Simulation summary

Crystal & Symmetry & Method & Energy separation of the spin-split valence bands [meV] & Spin splitting of the conduction band [meV] \\
\hline
triclinic C$_{16}$H$_{14}$F$_{2}$O$_{3}$S & P1 & r2SCAN+SOC & 0.00 & 0.00 \\
hexagonal TlYSeS & P$\bar{6}$m2 & r2SCAN+SOC & 0.00 & 210 \\